r2SCAN+rVV10 gives Ho (10-10)/Ba<sub>2</sub>HfS<sub>4</sub> (001) (remark: this method failed a lab check: work of separation) a work of separation of 1.17 J m-2.
r2SCAN+rVV10 predicts that Li (110)/IrGe<sub>4</sub> (10-10) has a work of separation of 2.20 J m-2, a minimum atom–atom distance between film and substrate of 2.42 Å and a work function difference (Li minus IrGe<sub>4</sub>) of -1.39 eV.
r2SCAN+rVV10 predicts that Li (111)/Ir (111), fit 3 has a work of separation of 3.34 J m-2, a minimum atom–atom distance between film and substrate of 2.59 Å and a work function difference (Li minus Ir) of -2.72 eV.
r2SCAN+rVV10 predicts that In (101)/NbB<sub>2</sub> (10-11) has a work of separation of 1.67 J m-2, a minimum atom–atom distance between film and substrate of 2.44 Å and a work function difference (In minus NbB<sub>2</sub>) of -0.393 eV.
r2SCAN+rVV10 gives Si<sub>3</sub>Ge (112) [diamond structure (110)]/Sr<sub>2</sub>NBr (10-14) a work of separation of 1.62 J m-2, a minimum atom–atom distance between film and substrate of 1.66 Å and an interface dipole of 2.31 eV.
r2SCAN+rVV10 gives ZnO (11-20)/K<sub>3</sub>P (10-10) a work of separation of 0.89 J m-2, a minimum atom–atom distance between film and substrate of 2.24 Å and an interface dipole of 2.35 eV.
r2SCAN+rVV10 predicts that Ni(001) on Mg-ended KMgF3(001) (cubic perovskite structure) (remark: this method failed a lab check: a work of adhesion's change between two substrates) has a work of separation of 0.620 J m-2, an adhesion work (no more than twice the surface energy of the metal) of 0.623 J m-2 and a Young contact angle θ<sub>Y</sub> of 142 deg.
r2SCAN+rVV10 predicts that ZrRu (110)/Ag<sub>2</sub>O<sub>3</sub> (010) (remark: this method failed a lab check: work of separation) has a work of separation of 9.09 J m-2.
r2SCAN+rVV10 predicts that monoclinic MoTe<sub>2</sub> (001)/Ag<sub>3</sub>PS<sub>4</sub> (110) (remark: this method failed a lab check: work of separation) has a work of separation of 0.318 J m-2.
r2SCAN+rVV10 gives ZnSnP<sub>2</sub> (110)/BAsO<sub>4</sub> (100) a work of separation of 0.604 J m-2, a minimum atom–atom distance between film and substrate of 1.58 Å and an interface dipole of -0.641 eV.
r2SCAN+rVV10 gives P42/mnm SnO2(100) on P42/m PdS(101) a work of separation of 0.853 J m-2, a minimum atom–atom distance between film and substrate of 2.07 Å and an interface dipole of 0.944 eV.
r2SCAN+rVV10 gives Pm-3m PrMg(111) on Fm-3m Cu(111), fit 3 a work of separation of 2.29 J m-2, a minimum atom–atom distance between film and substrate of 2.35 Å and a work function difference (PrMg minus Cu) of -1.41 eV.
r2SCAN+rVV10 gives SiSe<sub>2</sub> (110)/Si (100) a work of separation of 0.353 J m-2, a minimum atom–atom distance between film and substrate of 2.55 Å and an interface dipole of -0.924 eV.
r2SCAN+rVV10 predicts that Pmc21 InGaN2(110) [wurtzite (10-10)] on Pnma TaVO5(100) has a work of separation of 0.47 J m-2, a minimum atom–atom distance between film and substrate of 1.97 Å and an interface dipole of -0.83 eV.
r2SCAN+rVV10 predicts that trigonal La<sub>2</sub>O<sub>3</sub> (0001)/SrMg<sub>2</sub>N<sub>2</sub> (0001) has a work of separation of 0.87 J m-2, a minimum atom–atom distance between film and substrate of 2.00 Å and an interface dipole of -0.14 eV.
r2SCAN+rVV10 predicts that Fm-3m Ir(111) on Cmcm Al2TiO5(010) (remark: this method failed a lab check: work of separation) has a work of separation of 1.21 J m-2.